* Cu2BeRe4O16 in I4122: r2SCAN meta-GGA unit cell volume (92 atoms) 3656 Å³
* MnThSe3 in Cmcm: r2SCAN meta-GGA cell volume V (Z = 4) 485.0 Å³, volume per atom 24.25 Å³
* Zn3SnSe2Te2 in P4/mmm: PET-OMAD-S (machine-learned potential) unit cell volume (Z = 1) 182.2 Å³
* Mg2Pt2ZnIn in P-4m2: MS-PBEl volume of the unit cell (6 atoms) 119.4 Å³
* RbO4Cl in F-43m: r2SCAN meta-GGA volume of the unit cell (24 atoms) 440.7 Å³
* cobalt(I) fluoride in Fm-3m: r²SCAN+U unit cell volume (8 atoms) 90.72 Å³, volume per atom 11.34 Å³
* CaZnMnN2 in P3m1: r2SCAN meta-GGA cell volume V (5 atoms) 62.45 Å³, volume per atom 12.49 Å³
* NaInSb in P1: DFT-LDA cell volume 175.5 Å³, number of atoms in the cell 6, volume per atom 29.24 Å³
* ZrNb in P21/m: SevenNet-l3i5 (machine-learned potential) (remark: doubtful: it relaxed to a cell whose proportions differ from the given one's by over 8%) volume of the unit cell (Z = 2) 82.66 Å³
* SiTe in F-43m: DFT-LDA volume of the conventional unit cell 258.6 Å³, number of formula units Z 4, volume per atom 32.33 Å³
* MnPdPtNi9 in P4mm: DFT (PBEsol) cell volume (12 atoms) 136.2 Å³
* HfSn2GeO8 in Pmmm: r²SCAN+rVV10 unit cell volume 138.1 Å³, number of formula units Z 1, volume per atom 11.51 Å³
* MgZnO2 in I41/amd: r2SCAN meta-GGA unit cell volume 152.2 Å³, number of formula units Z 4
* Hf5Pd2 in I4/mmm: r2SCAN meta-GGA volume of the conventional unit cell 279.9 Å³, number of formula units Z 2
* Li3NbV2Co3Al3 in Imm2: DFT (PBEsol) cell volume V (Z = 2) 288.8 Å³
* BiSbTe3 in R3m: r²SCAN+rVV10 cell volume (hexagonal axes, Z = 3) 517.2 Å³